Computed values

compound & space group & functional & remark & energy of mixing from SnGe2C and SnGe2Si in the Pmm2 structure [meV/atom] \\
\hline
CGe$_4$SiSn$_2$ & No. 42 & HSE & doubtful: the cell and its end members may not have kept one structure & -25.62 \\